[r²SCAN+U] Cl4 F2 K2 V1 in C2/m: antiferromagnetic ordering temperature = 1.4 K, molecular-field ordering temperature = 3.6 K, Weiss temperature = -1.8 K, magnon band width = 2.4 meV, highest magnon speed = 1.5 km/s
[r²SCAN+U] MnSnO3 in R3c: antiferromagnetic ordering temperature = 39 K, molecular-field ordering temperature = 58 K, Weiss temperature = -77 K, magnon band width = 6.2 meV, highest magnon speed = 2.2 km/s, minimum spin-wave velocity = 1.7 km/s; vs measured: MnSnO3 (corundum, R-3c): Curie-Weiss temperature = -190 K (powder, high-pressure phase, fit above 50 K)
[r²SCAN+U+rVV10] C2H6MnO6S in Fddd: antiferromagnetic ordering temperature = 4.9 K, molecular-field ordering temperature = 7.7 K, Weiss temperature = -8.8 K, magnon band width = 0.82 meV, highest magnon speed = 0.59 km/s, minimum spin-wave velocity = 0.24 km/s
[DFT-r2SCAN] Rh1 Sc4 in I4/m (remark: The state that began with all its spins parallel has lost its moments, and lies 15 meV per spin above this order in r2SCAN, which is far more than parallel spins do in the model. So its spins don't follow the model, and none of these values can be relied on): antiferromagnetic ordering temperature = 60 K, molecular-field ordering temperature = 82 K, Weiss temperature = 59 K, magnon band width = 236 meV